Simulation summary

Q: What does r2SCAN+rVV10 give for Ta<sub>2</sub>Te<sub>3</sub> (20-1) deposited on TaN (10-11) [P-62m]?
A: The work of separation is 0.90 J/m², the shortest distance across is 2.77 Å and the contact potential is 0.71 eV.

Task: estimate the r²SCAN result for GaBaSbO<sub>5</sub> (10-2) (space group #15) (top layer 2 O, then BaGaSbO).
Answer: surface energy 1.1 J/m2